DFT results

compound; space group; case; method; remark; result
Cd₂Al₂Te₄Se; P-3m1; -; vdW-DF-cx; doubtful: the gap is so narrow that the bands may be inverted; conduction-band effective mass 0.10 mₑ
Zr₂Ni₂Sn; P4/mbm; (110)-oriented surface, terminated by a half layer of Sn over Zr; r2SCAN meta-GGA; -; Sn surface-atom displacement along the outward normal, referenced to the slab center -0.05 Å